DFT results

r2SCAN+rVV10 predicts that beta-Br2CsIPb has an energy spacing of the two uppermost valence bands of 0.85 eV.
r2SCAN+rVV10 predicts that monoclinic C2H6O6Zn (P21/c) has an energy spacing of the two uppermost valence bands of 0.12 eV.
r2SCAN+rVV10 predicts that triclinic C8H6N4 (P-1) has an energy spacing of the two uppermost valence bands of 0.01 eV.
DFT-r2SCAN predicts that monoclinic B5MgO10Y (P21/c) has an energy spacing of the two uppermost valence bands of 0.00 eV.
r2SCAN+rVV10 predicts that cubic CaCl6Cs2Ge (Fm-3m) has an energy spacing of the two uppermost valence bands of 1.24 eV.
DFT-r2SCAN gives monoclinic Bi2Li3Se6Tm (C2/m) an energy spacing of the two uppermost valence bands of 0.52 eV.
DFT-r2SCAN predicts that La2UN4 (Pbam) has an energy spacing of the two uppermost valence bands of 0.00 eV.
DFT-r2SCAN predicts that hexagonal CaMoN2 (P63/mmc) has an energy spacing of the two uppermost valence bands of 0.56 eV.
DFT-r2SCAN predicts that monoclinic Ag2CdS2Se2Si (C2) has an energy spacing of the two uppermost valence bands of 0.40 eV.
DFT-r2SCAN gives orthorhombic F3LiNa2 (Immm) an energy spacing of the two uppermost valence bands of 0.00 eV.
r2SCAN+rVV10 gives monoclinic C6H2CdN2O4 (P21/c) an energy spacing of the two uppermost valence bands of 0.08 eV.
r2SCAN+rVV10 gives triclinic C18H24N10O12Zn (P-1) an energy spacing of the two uppermost valence bands of 0.03 eV.
DFT-r2SCAN gives tetragonal La2O2Po (I4/mmm) an energy spacing of the two uppermost valence bands of 0.31 eV.
DFT-r2SCAN gives monoclinic ErHoN4Y2 (P2/m) an energy spacing of the two uppermost valence bands of 0.00 eV.
DFT-r2SCAN gives tetragonal GeRb (I41/acd) an energy spacing of the two uppermost valence bands of 0.12 eV.
r2SCAN+rVV10 predicts that monoclinic C19H11NO2 (Pc) has an energy spacing of the two uppermost valence bands of 0.00 eV.
r2SCAN+rVV10 predicts that tetragonal Cl10Cs4Mg3 (I4/mmm) has an energy spacing of the two uppermost valence bands of 0.00 eV.
r2SCAN+rVV10 gives cubic PoRb2 (Fm-3m) an energy spacing of the two uppermost valence bands of 0.00 eV.
DFT-r2SCAN gives monoclinic H8O8PdSr2 (P21/c) an energy spacing of the two uppermost valence bands of 0.00 eV.
r2SCAN+rVV10 gives monoclinic F3Xe (P21/c) an energy spacing of the two uppermost valence bands of 0.00 eV.
r2SCAN+rVV10 predicts that monoclinic BiP2Se6Tl (P21/c) has an energy spacing of the two uppermost valence bands of 0.00 eV.
DFT-r2SCAN predicts that orthorhombic CsMgO4P (Pnma) has an energy spacing of the two uppermost valence bands of 0.00 eV.
DFT-r2SCAN predicts that monoclinic HfLaO11Ta3 (C2) has an energy spacing of the two uppermost valence bands of 0.00 eV.
DFT-r2SCAN predicts that BiAu5S4 (P-1) has an energy spacing of the two uppermost valence bands of 0.87 eV.
DFT-r2SCAN predicts that cubic I2Na6OS (Fm-3m) has an energy spacing of the two uppermost valence bands of 0.00 eV.
r2SCAN+rVV10 predicts that triclinic C9H11BO4 (P-1) has an energy spacing of the two uppermost valence bands of 0.01 eV.
DFT-r2SCAN predicts that triclinic Ag2CuO4P (P1) has an energy spacing of the two uppermost valence bands of 0.51 eV.
DFT-r2SCAN gives monoclinic Ce2LiO6Rb3 (C2/m) an energy spacing of the two uppermost valence bands of 0.00 eV.
DFT-r2SCAN predicts that rhombohedral B2MgO6Pb (R-3) has an energy spacing of the two uppermost valence bands of 0.01 eV.
r2SCAN+rVV10 predicts that KNaYCl5 (C2/c) has an energy spacing of the two uppermost valence bands of 0.05 eV.
r2SCAN+rVV10 gives C2H8NCl (P21/m) an energy spacing of the two uppermost valence bands of 0.00 eV.
r2SCAN+rVV10 predicts that orthorhombic AsBaCs (Pnma) has an energy spacing of the two uppermost valence bands of 0.00 eV.